Simulation summary

[r2SCAN] tetragonal MgGaAlO4 (P4_122): electron eff. mass (ab plane) = 0.36 m₀, electron effective mass me* along the c direction = 0.37 m₀
[r2SCAN+U] KCo2F6 (C2/m): me*[010] = 3.9 m₀
[r2SCAN+rVV10] monoclinic Cs3HoY2S6 (C2/m): electron effective mass along a = 0.44 m₀, me*[010] = 0.45 m₀, electron effective mass perpendicular to the ab plane = 0.57 m₀
[r2SCAN] monoclinic AuScS2 (C2/c): electron mass 15° off the [101] direction = 0.30 m₀, me*[010] = 0.70 m₀, electron effective mass me* at 26° from c = 0.79 m₀
[r2SCAN+U] Rb2TlNiF6 (R-3): electron eff. mass (ab plane) = 0.90 m₀, electron effective mass me* along the c direction = 1.9 m₀
[r2SCAN] monoclinic LiUO2(BO3) (P2_1/c): electron effective mass me* along the c direction = 10 m₀, me*[010] = 40 m₀
[r2SCAN+rVV10] orthorhombic ScGaTe3 (Pnma): me*[010] = 0.37 m₀, electron effective mass along a = 0.77 m₀, electron effective mass me* along the c direction = 2.1 m₀
[r2SCAN] Ba2TeO5 (C2): electron effective mass me* along the c direction = 0.55 m₀, me*[010] = 0.61 m₀, effective electron mass along a* = 0.68 m₀
[r2SCAN] monoclinic CsPt(HF2)F4 (C2): electron effective mass me* along the c direction = 2.8 m₀, me*[010] = 33 m₀
[r2SCAN] monoclinic Sr4Sn4O11 (Pm): me*[010] = 0.21 m₀, electron effective mass me* at 6° from c = 0.49 m₀, effective mass of conduction electrons along a direction inclined 6° to the reciprocal lattice vector a* = 0.61 m₀
[r2SCAN] PbZn4SiTeO10 (Pnma): electron effective mass along a = 0.61 m₀, electron effective mass me* along the c direction = 0.66 m₀
[r2SCAN+rVV10] monoclinic C4H5DyN2O7S (P2_1/c): me* along [10−1] = 7.9 m₀, electron mass 6° off the [101] direction = 12 m₀, me*[010] = 23 m₀